First-principles data

[PBEsol] rhombohedral Zn9Zr2Y (R-3m, #166): softest optical mode frequency at q = 0 (negative if unstable) = 93.68 cm-1